Q: What does r²SCAN+rVV10 give for the rubidium indium bromide Rb<sub>2</sub>InBr<sub>5</sub> (space group I4mm)?
A: The energy above hull is 49 meV/atom, the cohesive energy is 2.96 eV/atom and the density is 3.77 g/cm³.

Task: estimate the DFT (r2SCAN) result for Nb3MoMn2 (space group P4/mmm).
Answer: interband ε2 (0.5 eV) 113, interband ε2 (0.75 eV) 72, interband ε2 (1 eV) 57, interband ε2 (1.25 eV) 49, interband ε2 (1.5 eV) 38 and interband ε2 (2 eV) 27

Task: estimate the DFT (r2SCAN) result for intermetallic Mg<sub>6</sub>Zn<sub>6</sub>In (space group Immm).
Answer: mean Bader charge (Mg) 1.38 e, mean Bader charge (Zn) -1.20 e and mean Bader charge (In) -0.95 e

Q: What does r²SCAN+rVV10 give for S<sub>8</sub>SbZr<sub>3</sub> (space group R-3m)?
A: The computed band gap is 0.00 eV.

Q: What does DFT (r2SCAN) give for orthorhombic perovskite O<sub>3</sub>PbSr (remark: without LO-TO splitting)?
A: The highest zone-center phonon is 598 cm-1.

Q: What does DFT (r2SCAN) give for the random-alloy phase of Ir<sub>0.75</sub>Sn<sub>0.25</sub>O<sub>2</sub> (space group P4<sub>2</sub>/mnm)?
A: The mixing energy is 42.1 meV/atom, the interaction parameter is 0.674 eV per shared site, the density is 10.36 g/cm³ and the volume above Vegard's law is 0.3 %.

Task: estimate the HSEsol result for Sr7CdGa16Te16Se16 (space group P2).
Answer: volume 29.2 Å³/atom

Task: estimate the HSE12s+SOC result for the hafnium tin oxide Hf<sub>3</sub>SnO<sub>8</sub> (space group P-43m).
Answer: volume 10.9 Å³/atom

Task: estimate the DFT (r2SCAN) result for Sm2SiO4Te (space group Pbcm).
Answer: electron effective mass 0.85 m_e

Q: What does DFT-PBEsol give for the magnesium chromium selenide MgCr<sub>5</sub>Se<sub>8</sub> (space group F-43m)?
A: The formation energy is -0.52 eV/atom.

Q: What does DFT (r2SCAN) give for intermetallic BaCa<sub>2</sub>YAu<sub>4</sub> (space group R-3m)?
A: The interband ε2 (3 eV) is 8.1 and the interband ε2 (5 eV) is 6.0.

Task: estimate the DFT (r2SCAN) result for intermetallic LaMg<sub>3</sub>Ag<sub>2</sub> (space group C2/m).
Answer: states at the Fermi level 0.72 per eV per atom

Task: estimate the DFT (r2SCAN) result for the thallium cerium copper sulfide TlCeCuS<sub>3</sub> (space group Cmcm).
Answer: computed least direct gap with spin-orbit coupling 0.67 eV

Q: What does r²SCAN+U give for CaVO3 (space group P-1)?
A: The hole mass (at 26° from [11−1]) is 3.7 m_e, the hole mass (at 9° from the normal to the ac plane) is 6.4 m_e and the hole mass (at 14° from c) is 14 m_e.

Q: What does r²SCAN+rVV10 give for the cesium dysprosium cadmium selenide CsDyCdSe<sub>3</sub> (space group Cmcm)?
A: The electron mass (along a) is 0.28 m_e, the electron mass (along c) is 1.1 m_e and the electron mass (along b) is 1.2 m_e.

Task: estimate the r²SCAN+rVV10 result for the lithium barium yttrium chloride LiBaYCl<sub>6</sub> (space group P-31c).
Answer: formation energy -2.65 eV/atom

Q: What does DFT (r2SCAN) give for VMnRuAl (space group P4mm)?
A: The volume is 13.6 Å³/atom.

Task: estimate the r²SCAN+rVV10 result for the (010) facet of As<sub>4</sub>C<sub>12</sub>CuF<sub>31</sub>N<sub>12</sub> (space group P1) (remark: perhaps lowered by a distortion).
Answer: surface energy 0.29 J/m2

Task: estimate the DFT-PBEsol result for the neutral point defect V<sub>O</sub> (next to 2 Sn) in barium calcium tin oxide Ba<sub>4</sub>CaSn<sub>3</sub>O<sub>12</sub> (space group Im-3m) (40-atom cell).
Answer: density of states within about 0.4 eV of the Fermi level 0.631 states/eV per atom

Q: What does DFT (r2SCAN) give for BrLi<sub>5</sub>O<sub>6</sub> (space group C2/m)?
A: The energy above hull is 0.0 meV/atom, the cohesive energy is 3.51 eV/atom and the density is 3.46 g/cm³.

Task: estimate the r²SCAN shifted to the HSE06 gap result for LaHfF7 (space group P21).
Answer: onset of direct absorption at 1 per μm 9.30 eV, computed onset above band gap 0.02 eV, onset of direct absorption at 10 per μm 9.41 eV, direct absorption at 589 nm 0.00 per μm and efficiency of an ideal solar cell 0.5 μm thick by direct absorption 0.0 %

Task: estimate the r²SCAN+rVV10 result for Pna21 ZnGeN2(100) on P63mc GaN(10-10).
Answer: work of separation 3.99 J/m², shortest distance across 1.89 Å and interface dipole 0.166 eV

Task: estimate the DFT (r2SCAN) result for the (11-21) facet of intermetallic SrPt<sub>3</sub>Al<sub>2</sub> (space group P6/mmm) (SrPt<sub>2</sub>Al<sub>2</sub>-terminated, with Pt beneath).
Answer: work function 3.83 eV

Task: estimate the DFT (r2SCAN) result for 4H-CSi (space group P6<sub>3</sub>mc).
Answer: refractive indices for light polarised (across c) 2.556 and refractive indices for light polarised (along c) 2.606
Experiment gives it a refractive index of 2.659 (4H, in the basal plane) and a refractive index of 2.712 (4H, along c).